formula; symmetry; functional; remark; wavenumber of the most intense infrared band calculated with HSE06 [1/cm]
NiWO4; P2/c; HSE; with a line 95% as strong at 557 cm⁻¹; 749